Simulation summary

compound & symmetry & functional & result \\
\hline
SrZnO2 & P3121 & r2SCAN & low-frequency dielectric constant 14.3 \\
TlCr$_3$Se$_5$ & C2/m & r2SCAN & hole effective mass at 3° from [10$\bar{1}$] 2.1 m_0; hole effective mass along b 3.5 m_0; hole effective mass at 24 degrees from the direction perpendicular to the ab plane 3.8 m_0 \\
La$_2$Cu$_2$Al$_3$ & C2/m & r2SCAN & imaginary part of the interband dielectric function at 3 eV 12; imaginary part of the interband dielectric function at 5 eV 7.8 \\
V9Mo2 & C2/m & r2SCAN & elastic modulus c$_{44}$ 49.0 GPa; elastic modulus c$_{55}$ 62.1 GPa; elastic modulus c$_{66}$ 51.6 GPa; elastic modulus c$_{15}$ 23.8 GPa; elastic modulus c$_{25}$ -26.2 GPa; elastic modulus c$_{35}$ 19.3 GPa \\